{"formula": "Ni2Pd5Pt2", "sg": "C2/m, No. 12", "xc": "r2SCAN meta-GGA", "ΔE_hull [meV atom⁻¹]": 46, "cohesive energy (E_coh) [eV/atom]": 4.59, "density of states at the Fermi level [per eV per atom]": 1.05, "band-structure Sommerfeld coefficient γ_band [mJ/(mol K²)]": 22.14, "ρ_calc [g/cc]": 13.44, "heat of formation with spin-orbit effects included [eV/atom]": -0.016}
{"formula": "AlMoSc", "sg": "Amm2, No. 38", "xc": "r2SCAN meta-GGA", "ΔE_hull [meV atom⁻¹]": 45, "cohesive energy (E_coh) [eV/atom]": 4.72, "density of states at the Fermi level [per eV per atom]": 0.70, "band-structure Sommerfeld coefficient γ_band [mJ/(mol K²)]": 4.95, "ρ_calc [g/cc]": 5.17}
{"formula": "As2EuO8Sr2", "sg": "R-3m, No. 166", "xc": "r2SCAN meta-GGA", "ΔE_hull [meV atom⁻¹]": 33, "cohesive energy (E_coh) [eV/atom]": 5.12, "density of states at the Fermi level [per eV per atom]": 0.05, "band-structure Sommerfeld coefficient γ_band [mJ/(mol K²)]": 1.7, "ρ_calc [g/cc]": 5.55}
{"formula": "lanthanum sulfofluoride (LaSF)", "sg": "P6_3/mmc, No. 194", "xc": "r2SCAN meta-GGA", "constant-volume heat capacity at 50 K [J/(mol K)]": 17.7, "constant-volume heat capacity at 100 K [J/(mol K)]": 41.1, "constant-volume heat capacity at 200 K [J/(mol K)]": 61.8, "constant-volume heat capacity at 298 K [J/(mol K)]": 68.4, "constant-volume heat capacity at 600 K [J/(mol K)]": 73.2, "constant-volume heat capacity at 1000 K [J/(mol K)]": 74.1}
{"formula": "C16Si15W", "sg": "Cm, No. 8", "case": "element: W", "xc": "a learned potential, harmonic, at constant volume, on a structure that the potential relaxed and DFT didn't", "constant-volume heat capacity C_V at 298 K (MLIP, harmonic approximation) [J/(mol K)]": 438}
{"formula": "Co3GaMg2", "case": "film with its surfaces parallel to the (10-10) planes, about 8 Å thick (on the ordered crystal's own axes)", "xc": "PBEsol+DMFT", "Sommerfeld coefficient [mJ/(mol K²)]": 85.14}
{"formula": "B2CTh", "sg": "R-3m, No. 166", "xc": "r2SCAN meta-GGA", "ΔE_hull [meV atom⁻¹]": 0.0, "cohesive energy (E_coh) [eV/atom]": 7.08, "density of states at the Fermi level [per eV per atom]": 0.17, "band-structure Sommerfeld coefficient γ_band [mJ/(mol K²)]": 1.60, "ρ_calc [g/cc]": 8.89, "heat of formation with spin-orbit effects included [eV/atom]": -0.587}
{"formula": "copper(II) sulphide (CuS)", "sg": "P2_1/c, No. 14", "case": "on the lattice of AuS", "xc": "PBEsol+DMFT", "Sommerfeld coefficient [mJ/(mol K²)]": 2.828}
{"formula": "delta-Al3Pd2", "xc": "r2SCAN meta-GGA", "constant-volume heat capacity at 50 K [J/(mol K)]": 22.5, "constant-volume heat capacity at 100 K [J/(mol K)]": 64.0, "constant-volume heat capacity at 200 K [J/(mol K)]": 101.5, "constant-volume heat capacity at 298 K [J/(mol K)]": 113.0, "constant-volume heat capacity at 600 K [J/(mol K)]": 121.5, "constant-volume heat capacity at 1000 K [J/(mol K)]": 123.5}
{"formula": "AgF6Hg2Tc", "sg": "P2/m, No. 10", "xc": "r2SCAN meta-GGA", "ΔE_hull [meV atom⁻¹]": 0.0, "cohesive energy (E_coh) [eV/atom]": 3.28, "density of states at the Fermi level [per eV per atom]": 0.14, "band-structure Sommerfeld coefficient γ_band [mJ/(mol K²)]": 3.4, "ρ_calc [g/cc]": 6.59, "heat of formation with spin-orbit effects included [eV/atom]": -1.738}
{"formula": "CaPd3Sn2", "sg": "Pnma", "xc": "r2SCAN meta-GGA", "ΔE_hull [meV atom⁻¹]": 0.0, "cohesive energy (E_coh) [eV/atom]": 4.19, "density of states at the Fermi level [per eV per atom]": 0.41, "band-structure Sommerfeld coefficient γ_band [mJ/(mol K²)]": 5.76, "ρ_calc [g/cc]": 8.45, "heat of formation with spin-orbit effects included [eV/atom]": -0.696}
{"formula": "Sr4Bi6O19", "sg": "I23", "xc": "r2SCAN meta-GGA", "vib. entropy (50 K) [J/(mol K)]": 78, "vib. entropy (100 K) [J/(mol K)]": 223, "vib. entropy (200 K) [J/(mol K)]": 487, "vib. entropy (298 K) [J/(mol K)]": 702, "vib. entropy (600 K) [J/(mol K)]": 1151, "vib. entropy (1000 K) [J/(mol K)]": 1505}
{"formula": "La3MnN5", "sg": "I4/mcm", "xc": "r2SCAN meta-GGA", "ΔE_hull [meV atom⁻¹]": 0.0, "cohesive energy (E_coh) [eV/atom]": 5.57, "density of states at the Fermi level [per eV per atom]": 0.36, "band-structure Sommerfeld coefficient γ_band [mJ/(mol K²)]": 7.56, "ρ_calc [g/cc]": 6.81}
{"formula": "beta-trisilicon tetranitride (Si3N4)", "sg": "P6_3/m, No. 176", "xc": "r2SCAN meta-GGA", "constant-volume heat capacity at 50 K [J/(mol K)]": 2.8, "constant-volume heat capacity at 100 K [J/(mol K)]": 16.8, "constant-volume heat capacity at 200 K [J/(mol K)]": 57.4, "constant-volume heat capacity at 298 K [J/(mol K)]": 91.0, "constant-volume heat capacity at 600 K [J/(mol K)]": 142.1, "constant-volume heat capacity at 1000 K [J/(mol K)]": 161.7, "observed": "heat capacity = 98 J/(mol K) (ceramic, hot-pressed, >95% Si3N4)"}
{"formula": "Co3Fe2MnSn6", "sg": "P2/m, No. 10", "xc": "r2SCAN meta-GGA", "ΔE_hull [meV atom⁻¹]": 159, "cohesive energy (E_coh) [eV/atom]": 3.81, "density of states at the Fermi level [per eV per atom]": 0.40, "band-structure Sommerfeld coefficient γ_band [mJ/(mol K²)]": 11.2, "ρ_calc [g/cc]": 8.09, "heat of formation with spin-orbit effects included [eV/atom]": 0.045}
{"formula": "TaW3", "sg": "Cmmm, No. 65", "xc": "r2SCAN meta-GGA", "ΔE_hull [meV atom⁻¹]": 38, "cohesive energy (E_coh) [eV/atom]": 8.02, "density of states at the Fermi level [per eV per atom]": 0.37, "band-structure Sommerfeld coefficient γ_band [mJ/(mol K²)]": 3.48, "ρ_calc [g/cc]": 18.62, "heat of formation with spin-orbit effects included [eV/atom]": -0.057}
{"formula": "C4Ta2TiV", "sg": "P2/m, No. 10", "xc": "r2SCAN meta-GGA", "ΔE_hull [meV atom⁻¹]": 53, "cohesive energy (E_coh) [eV/atom]": 7.70, "density of states at the Fermi level [per eV per atom]": 0.31, "band-structure Sommerfeld coefficient γ_band [mJ/(mol K²)]": 5.76, "ρ_calc [g/cc]": 10.15, "heat of formation with spin-orbit effects included [eV/atom]": -0.732}
{"formula": "Pt3PdNi4", "sg": "P4mm", "xc": "PBEsol+DMFT", "Sommerfeld coefficient [mJ/(mol K²)]": 61.952}
{"formula": "Ca2Ga3InPt2", "sg": "Cm, No. 8", "xc": "r2SCAN meta-GGA", "ΔE_hull [meV atom⁻¹]": 11, "cohesive energy (E_coh) [eV/atom]": 4.14, "density of states at the Fermi level [per eV per atom]": 0.40, "band-structure Sommerfeld coefficient γ_band [mJ/(mol K²)]": 7.44, "ρ_calc [g/cc]": 8.26, "heat of formation with spin-orbit effects included [eV/atom]": -0.824}
{"formula": "Ga3IrMg2", "sg": "P6_3/mmc, No. 194", "xc": "r2SCAN meta-GGA", "ΔE_hull [meV atom⁻¹]": 13, "cohesive energy (E_coh) [eV/atom]": 3.59, "density of states at the Fermi level [per eV per atom]": 0.34, "band-structure Sommerfeld coefficient γ_band [mJ/(mol K²)]": 4.74, "ρ_calc [g/cc]": 7.62, "heat of formation with spin-orbit effects included [eV/atom]": -0.408}
{"formula": "cobalt digermanide (CoGe2)", "sg": "Fm-3m, No. 225", "xc": "r2SCAN meta-GGA", "isotropically averaged linear thermal expansion coefficient (TEC) at 300 K [ppm/°C]": 12.86, "mode-averaged Grüneisen parameter at T = 300 K": 1.976, "heat capacity at constant pressure (300 K) [J/(mol K)]": 72.84, "third-law entropy at 298.15 K [J/(mol K)]": 96.24}
{"formula": "amorphous Co79Ta11Fe10", "xc": "r2SCAN meta-GGA", "remark": "a learned potential made the glass; some cells are partly ordered", "lattice vibrational entropy at 300 K [k_B per atom]": 3.74, "zero-point energy (ZPE) [meV atom⁻¹]": 34.8}
{"formula": "OsP2RuSr", "sg": "I-4m2, No. 119", "xc": "r2SCAN meta-GGA", "ΔE_hull [meV atom⁻¹]": 0.0, "cohesive energy (E_coh) [eV/atom]": 5.50, "density of states at the Fermi level [per eV per atom]": 0.33, "band-structure Sommerfeld coefficient γ_band [mJ/(mol K²)]": 3.85, "ρ_calc [g/cc]": 7.89, "heat of formation with spin-orbit effects included [eV/atom]": -0.894}
{"formula": "CuPtY2", "sg": "Pmn2_1, No. 31", "xc": "r2SCAN meta-GGA", "ΔE_hull [meV atom⁻¹]": 0.0, "cohesive energy (E_coh) [eV/atom]": 5.29, "density of states at the Fermi level [per eV per atom]": 0.65, "band-structure Sommerfeld coefficient γ_band [mJ/(mol K²)]": 6.12, "ρ_calc [g/cc]": 8.30, "heat of formation with spin-orbit effects included [eV/atom]": -0.829}
{"formula": "HfTe6TiV", "sg": "P3m1, No. 156", "case": "+1.6% biaxial strain in the (0001) plane, other dimensions held", "xc": "PBEsol+DMFT", "Sommerfeld coefficient [mJ/(mol K²)]": 39.312}
{"formula": "PdPtAgGa", "sg": "I4/mmm", "xc": "PBEsol+DMFT", "Sommerfeld coefficient [mJ/(mol K²)]": 2.764}
{"formula": "IrRuV2", "sg": "Cmcm, No. 63", "xc": "r2SCAN meta-GGA", "ΔE_hull [meV atom⁻¹]": 0.0, "cohesive energy (E_coh) [eV/atom]": 6.17, "density of states at the Fermi level [per eV per atom]": 0.46, "band-structure Sommerfeld coefficient γ_band [mJ/(mol K²)]": 4.32, "ρ_calc [g/cc]": 12.1, "heat of formation with spin-orbit effects included [eV/atom]": -0.475}
{"formula": "OPRuY", "sg": "P4/nmm, No. 129", "case": "+1% biaxial strain in the (001) plane", "xc": "PBEsol+DMFT", "Sommerfeld coefficient [mJ/(mol K²)]": 3.924}
{"formula": "iron(III) sulfate fluoride (Fe(SO4)F)", "sg": "C2/c, No. 15", "xc": "r²SCAN+U", "constant-volume heat capacity at 50 K [J/(mol K)]": 18.2, "constant-volume heat capacity at 100 K [J/(mol K)]": 50.4, "constant-volume heat capacity at 200 K [J/(mol K)]": 92.4, "constant-volume heat capacity at 298 K [J/(mol K)]": 116.9, "constant-volume heat capacity at 600 K [J/(mol K)]": 151.9, "constant-volume heat capacity at 1000 K [J/(mol K)]": 165.2}
{"formula": "AgMnS4Ti", "sg": "Imma, No. 74", "xc": "r2SCAN meta-GGA", "ΔE_hull [meV atom⁻¹]": 3, "cohesive energy (E_coh) [eV/atom]": 4.22, "density of states at the Fermi level [per eV per atom]": 0.23, "band-structure Sommerfeld coefficient γ_band [mJ/(mol K²)]": 3.71, "ρ_calc [g/cc]": 4.13}
{"formula": "VMnAl2", "case": "(110) film, about 12 Å thick, with Si for the outermost Al", "xc": "PBEsol+DMFT", "Sommerfeld coefficient [mJ/(mol K²)]": 10.152}
{"formula": "GeSc5Se5", "sg": "C2/m, No. 12", "xc": "r2SCAN meta-GGA", "ΔE_hull [meV atom⁻¹]": 0.0, "cohesive energy (E_coh) [eV/atom]": 5.12, "density of states at the Fermi level [per eV per atom]": 0.23, "band-structure Sommerfeld coefficient γ_band [mJ/(mol K²)]": 5.9, "ρ_calc [g/cc]": 4.73}